Calculated properties

| Formula | Space group | Method | Result |
|---|---|---|---|
| monoclinic nickel hafnium sulfide (NiHfS2) | #11 | r2SCAN | unit cell volume 135.1 Å³; number of formula units Z 2; volume per atom 16.89 Å³ |
| AgRa2ReS4O2 | I4/mmm | PET-MAD-S 1.6 (machine-learned potential) | volume of the unit cell (Z = 2) 450.4 Å³ |
| monoclinic yttrium gallium vanadium oxide (Y2GaVO7) | #8 | PET-OMat-S+D3(BJ) (machine-learned potential) | unit-cell volume (22 atoms) 320.4 Å³ |
| trigonal GaAlAsSb | #156 | PBEsol | unit-cell volume 104.5 Å³; number of formula units Z 1; volume per atom 26.12 Å³ |
| TiNbMoRu | F-43m | BEEF-vdW | unit cell volume (16 atoms) 253.3 Å³; volume per atom 15.83 Å³ |
| trigonal InGa3Te2S2 | #156 | PET-OMat-S+D3(BJ) (machine-learned potential) | unit-cell volume 213.2 Å³; number of formula units Z 1 |
| tetragonal iron cobalt nickel germanide (FeCo3Ni3Ge) | #99 | MACE-MPA-0 (machine-learned potential) | conventional cell volume 91.01 Å³; number of formula units Z 1 |
| SnGeSe2 | P4/mmm | PET-OMAD-S (machine-learned potential) | cell volume 95.74 Å³; number of formula units Z 1; volume per atom 23.93 Å³ |